crystal	symmetry	theory	result
Na2KH3	C2/m	r2SCAN+rVV10	unit cell volume 394.3 Å³; number of formula units Z 4; volume per atom 16.43 Å³
Mg6SSe4Te	P3m1	PBEsol	unit cell volume 319.4 Å³; number of atoms in the cell 12
hexagonal close-packed Mg	-	vdW-DF3-opt2	unit cell volume (2 atoms) 45.32 Å³; volume per atom 22.66 Å³
Ge2SiO6	Ibam	r2SCAN	unit cell volume 542.2 Å³; number of atoms in the cell 36